Crystal, Symmetry, System, Method, Remark, Result
BaZn2P2, P-3m1, -, r²SCAN, -, theoretical E_g^dir 1.11 eV
Ga2RuSr, "R-3m, rhombohedral", -, r²SCAN, -, nearest-neighbour Ru–Ga distance 2.53 angstrom; nearest-neighbour Sr–Ga distance 3.30 angstrom
Rh4ZrMgSc2, "R-3m, rhombohedral", -, r²SCAN, -, average Bader volume per Sc atom 10.0 Å^3; average Bader volume per Mg atom 5.5 Å^3; average Bader volume per Zr atom 12.8 Å^3; average Bader volume per Rh atom 23.2 Å^3
ZrLa2N2Te2, "I4/mmm, tetragonal", -, r²SCAN, -, nearest-neighbour Zr–N distance 2.17 angstrom; nearest-neighbour La–N distance 2.78 angstrom; nearest-neighbour Zr–Te distance 3.01 angstrom
tetragonal Zr3Si (100)/orthorhombic SrBi2Ta2O9 (100), -, -, r2SCAN+rVV10 with HSE06 band edges, this method failed a lab check: a barrier's change between two metals on one substrate, barrier height Φ_Bn 0.81 eV; barrier height Φ_Bp 2.93 eV
ThCr2Si2-type Co2NpSi2, -, -, r²SCAN, -, avg. Bader charge (Np) 1.46 e; avg. Bader charge (Co) -0.56 e; avg. Bader charge (Si) -0.17 e
In2Mg2Te5, "C2, monoclinic", neutral Mg vacancy (V_Mg), r²SCAN, -, net magnetic moment of the vacancy supercell relative to the pristine supercell 0.00 μB
SrSc3B4O12, "R32, rhombohedral", -, r²SCAN, -, mean Sr on-site force constant 92 N/m; mean Sc on-site force constant 179 N/m; mean B on-site force constant 557 N/m; mean O on-site force constant 297 N/m
SnZr4C3, "P63/mmc, hexagonal", -, r²SCAN, -, CIE 1976 lightness 76; CIE 1976 a* coordinate 1; b* (CIELAB color) 4; C*_ab 4
Sn4Zn3PdBa2, "P-4m2, tetragonal", -, r²SCAN, -, ρ 6.90 g/cc
body-centered cubic K (110)/cubic InP (110), -, -, r2SCAN+rVV10 with HSE06 band edges, this method failed a lab check: a barrier's change between two metals on one substrate, barrier height Φ_Bn -0.111 eV; barrier height Φ_Bp 1.49 eV
NH6PO4, "I-42d, tetragonal", hole-type charge carriers, HSE06 + SOC, "The holes are so heavy that they may hop rather than move in bands, which the calculation assumes", maximum PF/τ at room temperature 12 ×10¹⁰ W/(m K² s); maximum PF/τ at 600 K 12 ×10¹⁰ W/(m K² s); maximum PF/τ at 900 K 11 ×10¹⁰ W/(m K² s)
TaSi4C5, P3m1, -, OFR2, -, ΔE_f -0.12 eV atom⁻¹
pyrochlore In2Pt2O7, -, hole-type charge carriers, HSE06 + SOC, -, S at carrier concentration 1e+18 cm⁻³ and T = 900 K 763 μV K⁻¹; S at carrier concentration 1e+19 cm⁻³ and T = 900 K 565 μV K⁻¹; S at carrier concentration 1e+20 cm⁻³ and T = 900 K 369 μV K⁻¹; S at carrier concentration 1e+21 cm⁻³ and T = 900 K 188 μV K⁻¹
Ba2Bi2O2S3, C2/m, -, HSE06 + SOC, -, "thermopower S (undoped, best-conducting direction, 900 K) -563 μV K⁻¹; intrinsic S at T = 900 K along the principal axis with the second-largest σ 1132 μV K⁻¹; undoped Seebeck coefficient along the third-best conducting direction at 900 K 1042 μV K⁻¹"
Sc4B3Bi, "Cm, monoclinic", -, r²SCAN, -, theoretical band gap 0.00 eV